Simulation summary

CaNiRuB₂ (Fdd2) by r2SCAN meta-GGA -> conventional cell volume 535.2 Å³, number of atoms in the cell 40, volume per atom 13.38 Å³
cubic spinel germanium nitride by SCAN -> unit cell volume 556.5 Å³, number of formula units Z 8, volume per atom 9.938 Å³